DFT results

- Ti2Sn (P63/mmc): HISS unit cell volume 106.4 Å³, number of formula units Z 2
- NbW2CrAs2 (P4mm): PET-OMat-S (machine-learned potential) unit cell volume (6 atoms) 95.04 Å³
- Ta₂MoSi (Ama2): r2SCAN+SOC unit cell volume 253.4 Å³, number of formula units Z 4
- Cd2SeTe (P4/nmm): DFT (r2SCAN) unit cell volume 206.0 Å³, number of formula units Z 2, volume per atom 25.75 Å³
- Nb₂Ni₉Zn (P4/mmm): DFT (r2SCAN) unit cell volume 140.2 Å³, number of formula units Z 1
- Tl₄As₃ (R3̄m): MS2 unit cell volume (hexagonal axes, 21 atoms) 530.6 Å³
- SrSnO2 (Pmmn): rev-vdW-DF2 unit cell volume 167.4 Å³, number of formula units Z 2
- PdAuAl₄ (R3̄m): DFT-PBE unit cell volume (hexagonal axes) 324.5 Å³, number of formula units Z 3
- Hf₃Ni₃Bi₄ (I4̄3d): DFT (r2SCAN) unit cell volume 796.4 Å³, number of atoms in the cell 40
- La2Pd2Sn (C2/c): DFT (r2SCAN) unit cell volume (Z = 4) 488.4 Å³
- TiRu₂Al (P4/mmm): DFT-PBE unit cell volume (Z = 1) 56.77 Å³, volume per atom 14.19 Å³
- diamond-cubic Ge (Fd-3m): DFT-PBE unit cell volume 191.0 Å³, number of atoms in the cell 8, volume per atom 23.87 Å³
- HgBr₂ (Cmc2₁): optB88-vdW (remark: doubtful: it relaxed to a cell whose proportions differ from the given one's by over 8%) unit cell volume (12 atoms) 341.2 Å³
- Sc₄Pd₃Cu (P4/mmm): DFT (r2SCAN) unit cell volume 141.1 Å³, number of atoms in the cell 8
- V₂Ru₂PtAu₃ (Fmmm): DFT (r2SCAN) (remark: doubtful) unit cell volume 487.6 Å³, number of atoms in the cell 32, volume per atom 15.24 Å³
- Tl₂MgBr₈ (C2/c): r2SCAN+rVV10 unit cell volume (Z = 4) 1428 Å³